orthorhombic BaGeO3 (space group P212121); r2SCAN; atomic volume 17 Å³/atom
orthorhombic Ru5Si3 (010) deposited on orthorhombic Cu2MgSiSe4 (010); r²SCAN+rVV10; shortest nearest-neighbor distance across the interface 2.38 Å; interface dipole potential step ΔV -0.15 eV
hexagonal Mn3Ni (space group P63/mmc); r2SCAN; ⟨V_Bader⟩(Mn) 12.5 Å3; ⟨V_Bader⟩(Ni) 14.3 Å3
monoclinic RaCuOsO5 (space group C2/c), recoil-free γ-ray resonance absorption by osmium-189; r2SCAN; δ(Os) relative to the ¹⁸⁹Ir source -1.14 mm/s
Ce2Pd21Si6 (space group Fm-3m); r2SCAN; formation energy from the elements -0.7 eV per atom
trigonal Mg2Al2S2Se3 (space group P-3m1); PBEsol+D4+SOC (remark: without LO-TO splitting); highest phonon wavenumber at q = 0 (without LO–TO splitting) 569 cm⁻¹
Pd2NiSn (space group Fm-3m); r2SCAN; electronic density of states near the Fermi level (within about 0.2 eV) 0.559 states/eV per atom; avg. Fermi velocity v_F 6.214 10⁵ m/s
tetragonal InO (space group I4/mmm); revTPSS; atomic volume 18 Å³/atom
alpha-BaZn2As2 (space group Pnma); G0W0@HSE06 with spin-orbit coupling; signed inversion gap at the G0W0 level (negative when bands are inverted) 1.59 eV; G₀W₀ margin of the topological class 1.59 eV
MoTeS/Mo0.75W0.25Te2 van der Waals heterostructure; r²SCAN+rVV10; E_bind 18.00 meV/Å^2; van der Waals gap 3.56 Å; potential step due to the interface dipole 0.216 eV
orthorhombic Cs2KScAs2 (space group Ibam); r²SCAN+rVV10; effective mass of electrons 0.53 m0
triclinic C26H36Cd2N2Se6 (space group P-1); r²SCAN+rVV10; formation energy from the elements -0.1 eV per atom
cubic AlN (space group F-43m); r2SCAN; B_0 210 GPa [experimental value: AlN (wurtzite, P63mc): bulk modulus 210 GPa (300 K)]
orthorhombic Sc2Se3 (space group Fddd); LDA; calculated bandgap 0.4 eV [experimental value: band gap 2.13 eV]
orthorhombic UTeO5 (space group Pbcm); r²SCAN+rVV10 shifted to the HSE06 gap; static refractive index n(0) 2.11; clamped-ion dielectric permittivity ε(∞) 4.46; refractive index at 589 nm 2.17; long-wavelength refractive-index anisotropy 0.110; 589 nm birefringence 0.128; Abbe value 28 [experimental value: UTeO5 (schmitterite, Pca21): refractive index 2.05 (at 589 nm, middle principal value)]
cubic ZnSe (110) deposited on cubic CuBr (110); r²SCAN+rVV10; W_sep 0.723 J/m²; shortest nearest-neighbor distance across the interface 2.32 Å; interface dipole potential step ΔV -0.112 eV
Ca2Mn2C3 (space group C2/m); r2SCAN; second-order elastic constant C46 9.2 GPa
monoclinic AgNiF6 (space group P21/c); HSE06; calculated min. direct gap 1.89 eV
orthorhombic MoZn3 (space group Cmmm); r2SCAN; Im ε_inter at ħω = 0.5 eV 54; Im ε_inter at ħω = 0.75 eV 39; Im ε_inter at ħω = 1 eV 32; Im ε_inter at ħω = 1.25 eV 35; Im ε_inter at ħω = 1.5 eV 24; Im ε_inter at ħω = 2 eV 21
orthorhombic La5IrGe2 (space group Pbam); r2SCAN; Ge 4s electron count per atom (filled states) 1.4; occupied Ge 4s band centre relative to E_F -7.73 eV; Ge 4p electron count per atom (filled states) 3.1; occupied Ge 4p band centre relative to E_F -1.54 eV
orthorhombic C7Cl9N (space group Fdd2); rVV10; atomic volume 20 Å³/atom
monoclinic K4Co(PO4)2 (space group C2/m); r²SCAN+U; ⟨V_Bader⟩(K) 18.4 Å3; ⟨V_Bader⟩(Co) 9.6 Å3; ⟨V_Bader⟩(P) 2.9 Å3; ⟨V_Bader⟩(O) 15.7 Å3
monoclinic KHgBr2Cl (space group P21/m); HSE06; calculated bandgap 3.4 eV
orthorhombic V3Ru4Ge (space group Pmmm); r2SCAN; free-carrier plasma energy without interband screening 3.87 eV; minimum principal-axis bare plasma energy ħω_p,min 2.36 eV; first (lowest) plasmon energy 17.77 eV; total solar absorptance of an opaque surface 40 %; T_vis of a 10 nm film 12 %; bandwidth of hyperbolic dispersion 0.00 eV
cubic Y2MgAl (space group Fm-3m); r2SCAN; elastic shear modulus 39.6 GPa; Young's modulus 96.3 GPa; Poisson's ratio σ 0.22; mass per unit volume 3.80 g/cm3; bulk modulus under hydrostatic loading 56.9 GPa; A_U 1.9
orthorhombic MgSiAsP (space group I212121), negative charge carriers (e⁻); r²SCAN + spin-orbit coupling; Seebeck coefficient S at T = 900 K and doping concentration 1e+18 cm⁻³ -552 μV K⁻¹; Seebeck coefficient S at T = 900 K and doping concentration 1e+19 cm⁻³ -358 μV K⁻¹; Seebeck coefficient S at T = 900 K and doping concentration 1e+20 cm⁻³ -192 μV K⁻¹; Seebeck coefficient S at T = 900 K and doping concentration 1e+21 cm⁻³ -83 μV K⁻¹
tetragonal BaNb7O9 (space group P4/mmm), Se_O (site 1 of 4), 1 in 18; HSE06; energy of substitution 4.1 eV
tetragonal TiSiP (space group P4/nmm), +1.5% uniaxial strain along [110]; HSE06; calculated bandgap 0.0 eV
tetragonal TiTaCo2 (space group P4/mmm); r2SCAN; mean net atomic charge of Ti from Bader analysis 1.33 e; mean net atomic charge of Ta from Bader analysis 0.81 e; mean net atomic charge of Co from Bader analysis -1.07 e
orthorhombic LaTeO (space group Cmce); r2SCAN (remark: doubtful); refractive index at 589 nm 3.179; extinction coefficient k at 589 nm 1.660
SrZrO3/PbHfO3 on KTaO3(001); a dielectric-dependent hybrid + spin-orbit coupling; valence band offset of SrZrO3 with respect to PbHfO3 -1.28 eV; calculated energy gap of SrZrO3 5.90 eV; calculated energy gap of PbHfO3 3.05 eV
orthorhombic NpSb2 (space group Cmce); r²SCAN+rVV10; occupied Sb 5p band centre relative to E_F -2.51 eV